DFT results

We ran r²SCAN on CaY2As2 (P4/mbm) and found that its bulk modulus B0 is 70 GPa.
When the Zr-Pd-Cu compound Zr₂Pd₃Cu (P4mm) is calculated with r²SCAN, the bulk modulus B0 is 158 GPa.
We ran r²SCAN on the Ca-Pd-Ag compound Ca₃Pd₇Ag₂ (R3̄m) and found that its bulk modulus B0 is 106 GPa.
We ran r²SCAN+rVV10 on C₆H₈MnO₄ (C2/c) and found that its bulk modulus B0 is 29 GPa.
We ran r²SCAN+rVV10 on C₁₈H₁₈N₄O₈S₂Zn (P1̄) and found that its bulk modulus B0 is 26 GPa.
When the strontium calcium nickel carbide Sr₂Ca₂Ni₃C₅ (C2/m) is calculated with r²SCAN, the bulk modulus B0 is 80 GPa.
In the lab, BaBr2 (Pnma) shows a bulk modulus of 38.6 GPa. We ran r²SCAN+rVV10 on hexagonal barium bromide and found that its bulk modulus B0 is 33 GPa.
When Ga2CrMoO6 (C2/c) is calculated with r²SCAN+U, the bulk modulus B0 is 181 GPa.
When the Ca-Pd compound Ca₉Pd (R3̄) is calculated with r²SCAN, the bulk modulus B0 is 18 GPa.
We ran r²SCAN+rVV10 on beta-beryllium chloride and found that its bulk modulus B0 is 15 GPa.
When the Co-Zn compound Co₄Zn₃ (I4/mmm) is calculated with r²SCAN, the bulk modulus B0 is 150 GPa.
We ran r²SCAN on AgCuCdInS4 (I-4) and found that its bulk modulus B0 is 66 GPa.
We ran r²SCAN on the Ni-Cu-Zn compound Ni₃Cu₄Zn₂ (C2/m) and found that its bulk modulus B0 is 172 GPa.
We ran r²SCAN+D4 on Bi₂GePo₂Te₂ (R3̄m) and found that its bulk modulus B0 is 30 GPa.
When the magnesium vanadium oxide MgV₂O₄ (I4₁/a) is calculated with r²SCAN+U, the bulk modulus B0 is 176 GPa.
We ran r²SCAN on the strontium zinc zirconium nitride SrZnZr₂N₄ (Cmcm) and found that its bulk modulus B0 is 166 GPa.
When ErCrO4 (I4122) is calculated with r²SCAN+U, the bulk modulus B0 is 148 GPa.
We ran PET-MAD-S 1.6+D3(BJ) (machine-learned potential) on Al₃As₅BGa (R3m) (R3m configuration, 21% heteroatomic pairs) and found that its bulk modulus B0 is 78 GPa.
We ran r²SCAN+rVV10 on La3CTe (P21/m) and found that its bulk modulus B0 is 54 GPa.
When AlB2-type lutetium diboride is calculated with HSE12s, the bulk modulus B0 is 184 GPa.
When Mg8AuAl2 (Immm) is calculated with r²SCAN, the bulk modulus B0 is 50 GPa.
When the lanthanum indium tungsten oxide LaInWO₆ (P3̄1c) is calculated with r²SCAN, the bulk modulus B0 is 133 GPa.
When HfTiCN (R3m) is calculated with r²SCAN, the bulk modulus B0 is 264 GPa.
When the palladium titanium oxide PdTiO₄ (Cmmm) is calculated with r²SCAN, the bulk modulus B0 is 236 GPa.
We ran r²SCAN on Ba₂InO₆Sb (Fm3̄m) and found that its bulk modulus B0 is 149 GPa.
When the Zr-Ru-Au compound Zr₂RuAu (P4/mmm) is calculated with r²SCAN, the bulk modulus B0 is 162 GPa.
Experiment gives InSe (γ, R3m) a bulk modulus of 24 GPa (single crystal, single-crystal XRD). When indium monoselenide (Pnnm) is calculated with r²SCAN+rVV10, the bulk modulus B0 is 32 GPa.
When the calcium bismuth manganese oxide CaBi₂MnO₆ (R3) is calculated with r²SCAN+U, the bulk modulus B0 is 100 GPa.
We ran SevenNet-l3i5 (machine-learned potential) on BaSrBi2O2Se3 (Cm) and found that its bulk modulus B0 is 31 GPa.
When the Ca-Cu-Ga compound Ca₅Cu₂Ga (I4/mcm) is calculated with r²SCAN, the bulk modulus B0 is 34 GPa.
When the Au-Zn compound AuZn₄ (I4/mmm) is calculated with GGA-PBEsol, the bulk modulus B0 is 105 GPa.
We ran GGA-PBEsol on AsCaGaO (P6₃mc) and found that its bulk modulus B0 is 67 GPa.